Within LDA (VWN), CoPt3Ni4 (No. 44) (+2% biaxial strain in the (100) plane) is found to have a density of states within about 0.2 eV of the Fermi level of 1.419 states/eV per atom, a spin polarisation near the Fermi level of -53.45 % and a largest spin moment on one atom of 1.867 μB.
YPd (No. 63) (+2.4% uniaxial strain along [010]) was studied in vdW-DF, where its density of states within about 0.2 eV of the Fermi level equals 0.736 states/eV per atom, its mean Fermi velocity equals 4.588 10⁵ m/s and its uniaxial stress, positive in tension equals 1.693 GPa.
Within r2SCAN-L, Ta2BSe2 (No. 166) is found to have a density of states within about 0.2 eV of the Fermi level of 0.318 states/eV per atom.
SnCSi (P3m1) was studied in DFT-HSE06, where its density of states within about 0.2 eV of the Fermi level equals 0.242 states/eV per atom.
LuZn2Ga (No. 63) was studied in WC, where its density of states within about 0.2 eV of the Fermi level equals 0.279 states/eV per atom.
Within DFT-HSE06, LaCoGeN (No. 129) is found to have a density of states within about 0.2 eV of the Fermi level of 0.256 states/eV per atom.
Y2TaCo2 (No. 71) (+1.5% biaxial strain in the (001) plane) was studied in SOGGA, where its density of states within about 0.2 eV of the Fermi level equals 0.901 states/eV per atom, its energy relative to the unstrained cell equals 5.356 meV/atom and its mean in-plane stress, positive in tension equals 3.116 GPa.
PdNi2In (I-4m2) was studied in DFT-PBEsol, where its density of states within about 0.2 eV of the Fermi level equals 1.213 states/eV per atom and its mean Fermi velocity equals 2.232 10⁵ m/s.
ZrZnGa (No. 12) was studied in r2SCAN+D3(BJ)-ATM, where its density of states within about 0.2 eV of the Fermi level equals 0.310 states/eV per atom.
The (001) surface of LaIrIn2 (Cmcm) (16.3 Å film) was studied in DFT-r2SCAN, where its density of states within about 0.2 eV of the Fermi level equals 0.544 states/eV per atom.
A (010)-oriented surface of La3Rh2In3 (No. 12) (9.6 Å film) was studied in HSEsol, where its density of states within about 0.2 eV of the Fermi level equals 0.640 states/eV per atom.
A sheet of ZrV2SnSe8 (C2) (2 layers) was studied in rVV10, where its density of states within about 0.2 eV of the Fermi level equals 0.380 states/eV per atom, its spin polarisation near the Fermi level equals 48.48 % and its largest spin moment on one atom equals 0.866 μB.
Ni4InAl3 (No. 123) was studied in DFT (LDA), where its density of states within about 0.2 eV of the Fermi level equals 0.404 states/eV per atom.
Ru (No. 229) was studied in LAK, where its density of states within about 0.2 eV of the Fermi level equals 1.927 states/eV per atom, its mean Fermi velocity equals 3.739 10⁵ m/s and its energy relative to the hcp structure equals 595.9 meV/atom.
Within DFT (LDA), VNi6Bi (P4/mmm) (-3% biaxial strain in the (001) plane, other dimensions held) (remark: doubtful: the average over energy may be far from the value at the Fermi level itself, and can even change the other way) is found to have a density of states within about 0.2 eV of the Fermi level of 0.757 states/eV per atom.
LaRuCoSi2 (No. 119) was studied in DFT-PBEsol, where its density of states within about 0.2 eV of the Fermi level equals 0.536 states/eV per atom, its shear modulus (Hill average) equals 84.11 GPa, its Young's modulus (Hill average) equals 209.2 GPa, its elastic constant C11 equals 257.7 GPa, its elastic constant C12 equals 111.3 GPa and its elastic constant C13 equals 86.95 GPa.